First-principles data

- monoclinic SrAsBr (P2$_1$/m), gap: HSE06, wavelength: 589, thickness: 500: an independent-particle absorption spectrum (r²SCAN+rVV10, shifted to HSE06's gap) computed absorption onset offset E$_{onset}$ − E$_g$ 1.51 eV, RI at 589 nm 3.06, optical birefringence at 589 nm 0.707
- rhombohedral InBPSb (R3m): r²SCAN+rVV10 harmonic average of the effective mass of holes over crystal directions 0.163 m_0, shear modulus (VRH average) 48.85 GPa, Hill-averaged Young's modulus 121.7 GPa, elastic tensor component C$_{11}$ 148.3 GPa, elastic tensor component C$_{12}$ 41.94 GPa
- ordered In$_{0.5}$Ga$_{0.5}$Se$_{0.5}$Te$_{0.5}$, 2D slab, bilayer, one layer rotated by 180°, Te at the hollow site: PBE+D3(BJ) (remark: doubtful) valence band maximum below the vacuum level 5.56 eV
- cubic Mo$_3$Ni (Pm-3m): EAM (force field) longitudinal sound velocity v$_l$ (polycrystalline) 4.000 km/s, shear sound speed (polycrystalline) 1.815 km/s, θ$_D$ from elastic constants 242.7 K